* LaPtSbO6 (P312, No. 149): HSE06 hybrid DFT unit-cell volume (9 atoms) 124.6 Å³, volume per atom 13.85 Å³